DFT results

Crystal & Space group & Method & Result \\
\hline
NiMg11La & C2/m, no. 12 & DFT (r2SCAN) & elastic tensor component C11 79.0 GPa; elastic tensor component C12 25.8 GPa; elastic tensor component C13 22.8 GPa; elastic tensor component C22 78.3 GPa; elastic tensor component C23 32.5 GPa; elastic tensor component C33 80.5 GPa \\
NbScCa2O6 & Fm-3m, no. 225 & HSE06+BSE & binding energy Eb of the lowest-energy direct exciton 0.485 eV; real part of the complex refractive index at 589 nm with excitonic effects 2.275 \\